orthorhombic ZrNb3Ru4 (space group Pmmm, #47) by r2SCAN meta-GGA -> 400–700 nm absorption cross section per volume of a sphere in water in the small-particle limit 7.7 μm²/μm³, 700–1350 nm absorption cross section per volume of a sphere in water in the small-particle limit 5.6 μm²/μm³
Ba3Pd4Sn2 (space group C2/m) by r2SCAN meta-GGA -> 400–700 nm absorption cross section per volume of a sphere in water in the small-particle limit 23 μm²/μm³, 700–1350 nm absorption cross section per volume of a sphere in water in the small-particle limit 7.5 μm²/μm³
cubic Ta4CN3 (space group Pm-3m, #221) by r2SCAN meta-GGA -> 400–700 nm absorption cross section per volume of a sphere in water in the small-particle limit 16 μm²/μm³, 700–1350 nm absorption cross section per volume of a sphere in water in the small-particle limit 0.75 μm²/μm³
orthorhombic LaMnNi4 (space group Cmmm, #65) by r2SCAN meta-GGA -> 400–700 nm absorption cross section per volume of a sphere in water in the small-particle limit 15 μm²/μm³, 700–1350 nm absorption cross section per volume of a sphere in water in the small-particle limit 4.2 μm²/μm³
rhombohedral Sr2Pt6AlP (space group R-3m, #166) by r2SCAN meta-GGA -> 400–700 nm absorption cross section per volume of a sphere in water in the small-particle limit 16 μm²/μm³, 700–1350 nm absorption cross section per volume of a sphere in water in the small-particle limit 5.1 μm²/μm³
Sc2Cu3Ga4 (space group Cmce) by r2SCAN meta-GGA -> 400–700 nm absorption cross section per volume of a sphere in water in the small-particle limit 19 μm²/μm³, 700–1350 nm absorption cross section per volume of a sphere in water in the small-particle limit 4.6 μm²/μm³
CaPb (space group P4/mmm) by r2SCAN meta-GGA -> 400–700 nm absorption cross section per volume of a sphere in water in the small-particle limit 29 μm²/μm³, 700–1350 nm absorption cross section per volume of a sphere in water in the small-particle limit 3.0 μm²/μm³
tetragonal CuGa3 (space group P4/mmm, #123) by r2SCAN meta-GGA -> 400–700 nm absorption cross section per volume of a sphere in water in the small-particle limit 3.7 μm²/μm³, 700–1350 nm absorption cross section per volume of a sphere in water in the small-particle limit 1.1 μm²/μm³
hexagonal Y2Ru (space group P-62m, #189) by r2SCAN meta-GGA -> 400–700 nm absorption cross section per volume of a sphere in water in the small-particle limit 11 μm²/μm³, 700–1350 nm absorption cross section per volume of a sphere in water in the small-particle limit 4.6 μm²/μm³
hexagonal Cu10Ge3 (space group P6_3/m, #176) by r2SCAN meta-GGA -> 400–700 nm absorption cross section per volume of a sphere in water in the small-particle limit 16 μm²/μm³, 700–1350 nm absorption cross section per volume of a sphere in water in the small-particle limit 4.3 μm²/μm³
monoclinic Ta2NiTe6 (space group C2/m, #12) by r²SCAN+rVV10 -> 400–700 nm absorption cross section per volume of a sphere in water in the small-particle limit 12 μm²/μm³, 700–1350 nm absorption cross section per volume of a sphere in water in the small-particle limit 4.2 μm²/μm³
hexagonal Y3Mg3Zn2Al (space group P-62m, #189) by r2SCAN meta-GGA -> 400–700 nm absorption cross section per volume of a sphere in water in the small-particle limit 19 μm²/μm³, 700–1350 nm absorption cross section per volume of a sphere in water in the small-particle limit 4.7 μm²/μm³
tetragonal CaPt2ZnGa (space group I-4m2, #119) by r2SCAN meta-GGA -> 400–700 nm absorption cross section per volume of a sphere in water in the small-particle limit 21 μm²/μm³, 700–1350 nm absorption cross section per volume of a sphere in water in the small-particle limit 6.1 μm²/μm³
tetragonal FeCo3Al4 (space group P4/mmm, #123) by r2SCAN meta-GGA -> 400–700 nm absorption cross section per volume of a sphere in water in the small-particle limit 18 μm²/μm³, 700–1350 nm absorption cross section per volume of a sphere in water in the small-particle limit 5.6 μm²/μm³
tetragonal Ti2AlB2 (space group P4/mbm, #127) by r2SCAN meta-GGA -> 400–700 nm absorption cross section per volume of a sphere in water in the small-particle limit 11 μm²/μm³, 700–1350 nm absorption cross section per volume of a sphere in water in the small-particle limit 4.1 μm²/μm³
tetragonal Zr2Pd3Ag (space group P4mm, #99) by r2SCAN meta-GGA -> 400–700 nm absorption cross section per volume of a sphere in water in the small-particle limit 10 μm²/μm³, 700–1350 nm absorption cross section per volume of a sphere in water in the small-particle limit 8.4 μm²/μm³